Compound  Space group  Functional  Elastic constant C24 [GPa]  Elastic constant C25 [GPa]  Elastic constant C26 [GPa]  Elastic constant C34 [GPa]  Elastic constant C35 [GPa]  Elastic constant C36 [GPa]
C20H12FeN8Pd  P-1  r2SCAN+rVV10  -1.5  4.9  -1.3  -5.1  5.2  -4.3